{"compound": "C17H18O3", "space_group": "P-1", "method": "r2SCAN+rVV10 shifted to the HSE06 gap", "long-wavelength index of refraction": 1.74, "optical permittivity ε_opt": 3.02, "index of refraction n for 589 nm light": 1.78, "Δn (long-wavelength limit)": 0.295, "optical birefringence at 589 nm": 0.347, "Abbe number (ν_d)": 22}